AlFe₂B₂ (Cmmm, orthorhombic) / SevenNet-l3i5 (machine-learned potential) / volume of the conventional unit cell (10 atoms): 92.45 Å³ / volume per atom: 9.245 Å³
Zr₁₂Ca₇BaO₃₂ (Cm, monoclinic) / r²SCAN / cell volume V: 1516 Å³ / number of atoms in the cell: 104
Ni₃Nb (Pm3̄n, cubic) / GGA-PBEsol / conventional cell volume: 97.09 Å³ / number of formula units Z: 2
Co₃K₂O₆ (C2, monoclinic) / r2SCAN+U / unit-cell volume: 257.4 Å³ / number of formula units Z: 2
NiAs-type SnCu (P63/mmc) / GGA-PBEsol / conventional cell volume: 73.14 Å³ / number of atoms in the cell: 4
Pt₅Sc₃ (P6̄2m, hexagonal) / r²SCAN / conventional cell volume: 141.1 Å³ / number of formula units Z: 1
Al₈Co (I4/mmm, tetragonal) / EAM (force field) / unit cell volume (18 atoms): 286.8 Å³
GeSi2N4 (P21/m) / optB88-vdW / unit cell volume (14 atoms): 157.6 Å³ / volume per atom: 11.25 Å³
RhFe₃F₁₂ (R3̄c, rhombohedral) / r2SCAN+U / cell volume V (hexagonal axes): 1184 Å³ / number of atoms in the cell: 96
ZnMg₆Se₇ (R3̄m, rhombohedral) / GGA-PBE / cell volume V (hexagonal axes): 868.1 Å³ / number of formula units Z: 3
LaSb₂O₄Cl (P4/mmm, tetragonal) / SevenNet-0+D3(BJ) (machine-learned potential) / cell volume V: 131.4 Å³ / number of atoms in the cell: 8
GaPd (P2₁3, cubic) / r²SCAN / unit-cell volume (Z = 4): 118.0 Å³